crystal  symmetry  functional  result
CrRh3  Pm-3m  r2SCAN+rVV10  volume of the unit cell (Z = 1) 53.69 Å³
Sr2RhH4 (strontium rhodium hydride)  I4/mmm  r²SCAN  cell volume 215.9 Å³; number of formula units Z 2